Calculated properties

DFT (r2SCAN) run on AgMnO2 (C2/m), start: r²SCAN finished: energy gap E_g of the r²SCAN calculation used as input to G₀W₀ = 0.87 eV